DFT results

compound	symmetry	functional	result
Ag2Cu2Zn	R-3m	HSE06	unit cell volume (hexagonal axes, 15 atoms) 224.0 Å³; volume per atom 14.93 Å³
Hf2CrMoN2	Amm2	PET-OMat-S (machine-learned potential)	cell volume V (Z = 2) 158.3 Å³
cubic V2RuOs	Fm-3m, cubic	r²SCAN	cell volume 216.8 Å³; number of atoms in the cell 16
tetragonal BaPtAuGe2	I-4m2, tetragonal	HSE03+SOC	unit cell volume 223.9 Å³; number of atoms in the cell 10
cubic Sc2GeO4	Fd-3m, cubic	r²SCAN	cell volume V (Z = 8) 737.5 Å³
AuVO3	Cm	r²SCAN	unit-cell volume (10 atoms) 158.3 Å³; volume per atom 15.83 Å³
CsCl-type NiAl	-	PBEsol	unit-cell volume 23.54 Å³; number of formula units Z 1
hexagonal ordered Li3As0.5P0.5	P-6m2, hexagonal	r²SCAN	conventional cell volume 121.4 Å³; number of atoms in the cell 8
orthorhombic ordered In0.75Ga0.25Se	Cmcm, orthorhombic	r²SCAN	unit cell volume 905.8 Å³; number of atoms in the cell 32
WC-type VN	-	MACE-MPA-0 (machine-learned potential)	conventional cell volume (2 atoms) 17.51 Å³
tetragonal TbB4	P4/mbm, tetragonal	vdW-DF2	cell volume (20 atoms) 210.4 Å³
In2Ga6AsPSb6	Imm2	PBEsol	volume of the conventional unit cell 898.6 Å³; number of formula units Z 2
pyrite-type SnO2	Pa-3, cubic	PBEsol	volume of the unit cell (12 atoms) 133.7 Å³
tetragonal Hf5Ag3	P4/mmm, tetragonal	PET-OMat-S (machine-learned potential)	unit cell volume 163.8 Å³; number of atoms in the cell 8
monoclinic CoIr	P2/m, monoclinic	r²SCAN	unit cell volume 151.6 Å³; number of formula units Z 6
tetragonal TcAu2Tl5	P4/nmm, tetragonal	r²SCAN	cell volume V 401.8 Å³; number of atoms in the cell 16
monoclinic Cu2ZnSiS2Te2	C2, monoclinic	r2SCAN+D4+SOC	conventional cell volume 345.7 Å³; number of atoms in the cell 16
Y2CoNi	Amm2	r²SCAN	volume of the conventional unit cell 165.6 Å³; number of formula units Z 2
trigonal Be2HgZn3S6	P3m1, trigonal	MACE-MPA-0+D3(BJ) (machine-learned potential)	unit cell volume 222.8 Å³; number of formula units Z 1
Hf5ZrN4	Pm	PET-MAD-S 1.6 (machine-learned potential)	volume of the unit cell (10 atoms) 139.6 Å³; volume per atom 13.96 Å³
orthorhombic FePt3O6	Cmmm, orthorhombic	r2SCAN+U	unit cell volume (Z = 2) 225.6 Å³; volume per atom 11.28 Å³
trigonal Cs2Li2As	P-3m1, trigonal	rev-vdW-DF2	unit cell volume 194.7 Å³; number of formula units Z 1
hexagonal Zr6GaP2	P-62m, hexagonal	r2SCAN+D3(BJ)-ATM+SOC	unit cell volume (9 atoms) 172.4 Å³; volume per atom 19.16 Å³
CrPt4NiP	P4/mmm	r²SCAN	cell volume (7 atoms) 100.9 Å³
diamond cubic Sn	-	PBEsol	conventional cell volume 280.5 Å³; number of atoms in the cell 8; volume per atom 35.06 Å³
RbKCsTiOF5	Imm2	HSE06	cell volume (Z = 2) 429.3 Å³
rhombohedral CrNiO3	R-3, rhombohedral	PBEsol	cell volume (hexagonal axes, Z = 6) 274.1 Å³
monoclinic TlNbO2F2	Pc, monoclinic	r²SCAN	volume of the unit cell (Z = 4) 376.6 Å³
EuOF	R-3m	r²SCAN	cell volume (hexagonal axes) 252.5 Å³; number of formula units Z 6
LuSbCl6	C2	HSE06+D3	volume of the unit cell (16 atoms) 489.7 Å³
tetragonal Bi2ZnO6	P42/mnm, tetragonal	HSE06	unit cell volume (Z = 2) 228.1 Å³; volume per atom 12.67 Å³
rhombohedral BP	R-3m, rhombohedral	r2SCAN+D3(BJ)+SOC	volume of the unit cell (hexagonal axes, Z = 6) 138.9 Å³